Computed values

BiY6Sb3Te2 (space group C2/m) | r2SCAN+rVV10 | N_5p(EF) of Te in states/(eV·Te atom) 0.069
Ac3CeCs3Se8 (space group R-3m) | r2SCAN+rVV10 | mean atomic volume 39.6 Å^3/atom